DFT results

When the Ti-W-Mo-Co compound TiWMoCo in Imm2, No. 44 is calculated with GGA-PBEsol (remark: another spin order may be lower), the magnetic moment per formula unit is 0.97 μB.
We ran GGA-PBE on the Dy-Pt-Au-In compound DyPtAuIn in F4̄3m, No. 216 (remark: 4f moments left out) and found that its magnetic moment per formula unit is 0.00 μB.
We ran GGA-PBE on calcium lead ruthenium oxide (CaPbRu₂O₆) in I4̄2m, No. 121 (remark: another spin order may be lower) and found that its magnetic moment per formula unit is 3.33 μB.
When the Mn-Fe-In-Ga compound Mn₂Fe₂In₃Ga in Fmmm, No. 69 is calculated with GGA-PBEsol (remark: not the ground state), the magnetic moment per formula unit is 10.01 μB.
We ran SCAN on Ru2VGe in Fm-3m (remark: in its own antiferromagnetic order) and found that its magnetic moment per formula unit is 0.00 μB.
When cesium palladium fluoride (CsPdF₃) in I4/mcm, No. 140 is calculated with r²SCAN, the magnetic moment per formula unit is 0.00 μB.
We ran r2SCAN+rVV10 on LaGeBi in Cmcm, No. 63 and found that its magnetic moment per formula unit is 0.00 μB.
When Sc₆TeSe₃ in P2₁/m, No. 11 is calculated with GGA-PBEsol, the magnetic moment per formula unit is 0.00 μB.